Simulation summary

Bi<sub>6</sub>IrO<sub>12</sub> (R-3, #148) | r²SCAN | net magnetization: 0.00 μB per atom
MnCo (Pm-3m, #221) | r²SCAN | ħω_p: 5.40 eV | root-mean-square Fermi velocity: 4.15 ×10⁵ m/s | resistivity–mean free path product (ρλ): 7.59 ×10⁻¹⁶ Ω m² | current spin polarization: 84 %
Cu<sub>2</sub>CrGeSe<sub>4</sub> (I-42m, #121) | PBEsol+DMFT | maximum long-time d-shell magnetic moment in the paramagnetic phase: 4.408 μ_B | maximum instantaneous local moment of a d shell: 4.482 μ_B
NiAl<sub>2</sub>S<sub>4</sub> (P4<sub>1</sub>22, #91) | r²SCAN | number of 3d electrons per nickel atom in filled states: 8.5 | occupied Ni 3d band centre relative to the VBM: -2.30 eV | number of 3p electrons per aluminum atom in filled states: 1.6 | number of 3p electrons per sulfur atom in filled states: 4.8 | occupied S 3p band centre relative to the VBM: -3.35 eV
In<sub>3</sub>AlAs<sub>4</sub> (P-43m, #215) | HSE | theoretical direct band gap: 1.04 eV | theoretical SOC-corrected band gap: 0.92 eV | theoretical direct gap E<sub>g</sub>,dir with spin-orbit coupling included: 0.92 eV
Li<sub>8</sub>AuIn<sub>2</sub> (R-3m, #166) | r²SCAN | CIELAB lightness L*: 91 | CIELAB a*: -7 | CIE b*: 20 | chroma (C*<sub>ab</sub>): 21
Y<sub>2</sub>Pd<sub>4</sub>InGa<sub>3</sub> (P-4m2, #115) | r²SCAN | σ<sub>abs</sub>/V for a small spherical nanoparticle in water at λ = 400–700 nm: 27 μm²/μm³ | σ<sub>abs</sub>/V for a small spherical nanoparticle in water at λ = 700–1350 nm: 4.6 μm²/μm³
Sn3La on amorphous ZrO2 | r²SCAN (remark: a learned potential made the glass; this method failed a lab check: effective work function on HfO₂) | effective work function (EWF): 3.704 eV
YAgGe (F-43m, #216) | r²SCAN (remark: may be too low, without LO-TO splitting) | max. phonon frequency: 195 cm⁻¹
HoIr<sub>2</sub>Si<sub>2</sub> (I4/mmm, #139) | r²SCAN | average Bader charge of Ho: 1.72 e | average Bader charge of Ir: -1.64 e | average Bader charge of Si: 0.79 e
AcRh(AsO<sub>4</sub>)<sub>2</sub> (C2/m, #12) | r²SCAN | average electron effective mass: 2.00 m0
NbCo<sub>2</sub>Si<sub>2</sub> (I4/mmm, #139) | PBEsol+DMFT | maximum long-time d-shell magnetic moment in the paramagnetic phase: 0.121 μ_B | maximum instantaneous local moment of a d shell: 1.736 μ_B | quasiparticle mass enhancement: 1.260